tetragonal CuAu2In (P4/mmm, tetragonal) by HSEsol => calculated bandgap energy 0.0 eV
tetragonal Se (P4_2/mnm, tetragonal), at 4 GPa by r2SCAN+D3(BJ)+SOC => calculated bandgap energy 0.0 eV [observed: Se (hexagonal, P3121) at ambient pressure: band gap = 1.77 eV]
rhombohedral CaYSeS (R3m, rhombohedral) by optB88-vdW => calculated bandgap energy 0.0 eV
C12H30Cl3CoN6 (R-3) by HSE06 => calculated bandgap energy 3.8 eV
Ge4Sn2S4TeSe (Cm) by OFR2 => calculated bandgap energy 0.2 eV
CaMgVI6 (P312) by HSE06+D3 => calculated bandgap energy 4.0 eV
tetragonal SrPaO2N (I4/mcm, tetragonal) by r2SCAN => calculated bandgap energy 2.1 eV
monoclinic KSb2 (C2/m, monoclinic) by HSE06 => calculated bandgap energy 0.7 eV
Cd(IO3)F (P212121) by r2SCAN => calculated bandgap energy 4.4 eV
tetragonal Sr4Zn (I4/mmm, tetragonal) by HSE06 => calculated bandgap energy 0.0 eV
(100)-oriented tetragonal La2ScTe2S2 surface (I4/mmm, tetragonal), 7.2 Å film by HSE06 => calculated bandgap energy 0.0 eV
triclinic C6H4ClNO2 (P-1, triclinic), at 4.5 GPa by rev-vdW-DF2 => calculated bandgap energy 3.0 eV
orthorhombic Hf3PbO8 (Immm, orthorhombic), -1% biaxial strain in the (001) plane by HSE06 => calculated bandgap energy 3.1 eV
tetragonal LaCoGe (P4/nmm, tetragonal), spins ferromagnetic by HISS => calculated bandgap energy 0.0 eV
Y3ScGa4O12 (Pm) by HSE06 => calculated bandgap energy 5.8 eV
hexagonal MnFeGe by r2SCAN => calculated bandgap energy 0.0 eV
Cu3Sb0.875As0.125S4 (I-42m, tetragonal), configurationally random alloy by HSE06 (remark: The semilocal gap was 0.15 eV narrower at other k-points than at the end members' valleys, so the gap is too wide by about that) => calculated bandgap energy 0.5 eV
hexagonal HfTaB4 (P6/mmm, hexagonal) by HSE12s+SOC => calculated bandgap energy 0.0 eV
NbCu2 (P6/mmm) by r2SCAN => calculated bandgap energy 0.0 eV
Ra2NbVO6 (I4/mmm) by HSE06 => calculated bandgap energy 1.9 eV
tetragonal Ce2Pt2In (P4/mbm, tetragonal) by r2SCAN => calculated bandgap energy 0.0 eV
monoclinic Pb3Bi(PO4)3 (Cc, monoclinic) by HSE06, corrected for spin-orbit coupling => calculated bandgap energy 4.2 eV
tetragonal Li2SnGeS4 (I-42m, tetragonal) by HSE06 => calculated bandgap energy 2.4 eV
triclinic Rb4Nb4SbO6(B2O5)3(BO3) (P1, triclinic) by HSE06 => calculated bandgap energy 4.5 eV